DFT results

LDA predicts that a (1 0 0)-oriented surface of Ga₂In₃P₅ in I4̄m2 (8.0 Å film) has a CBM depth below vacuum of 4.21 eV.
r2SCAN gives a (0 0 1)-oriented surface of chalcopyrite zinc tin diphosphide in I4̄2d (top layer a half-occupied layer of P, then ZnSn, from the bulk band edges) a CBM depth below vacuum of 4.15 eV. In experiments on ZnSnP2 (chalcopyrite, I-42d), the surface electron affinity is 4.25 eV.
HSE06 gives a (101̄0)-oriented surface of NbCrBa₂O₆ in P6₃/mmc (top layer a half-occupied layer of O, then Ba₃Nb₂O₂, from the bulk band edges) a CBM depth below vacuum of 2.87 eV.
MGGAC gives a (1 0 0)-oriented surface of Al₄InN₅ in I4̄ (3.5 Å film) a CBM depth below vacuum of 5.00 eV.